Simulation summary

When Al3Ga4N4As3 (Imm2) is calculated with HSE06, the calculated energy gap is 0.00 eV.
We ran HSE06 on SrGe3S4 (Pm) and found that its calculated energy gap is 1.20 eV.